DFT results

r2SCAN+U predicts that CaCoF6 [R-3] has a c_v at 298 K of 0.754 J g⁻¹ K⁻¹.
r2SCAN+U shifted to the HSE06 gap gives Fe2GaO2(BO3) [Pbam] a refractive index at 589 nm for light polarized along a of 1.99, a real part of the refractive index for E ∥ b at 589 nm of 1.96 and a n_c(589 nm) of 1.93.
DFT (r2SCAN) predicts that intermetallic TiIr4Zn2Ga [P4/mmm] has a ρλ product along the least favorable axis of 19.1 ×10⁻¹⁶ Ω m².
DFT (r2SCAN) predicts that copper magnesium tin sulfide (Cu2MgSn3S8) [R-3m] has an electron band mass of 0.22 m_0.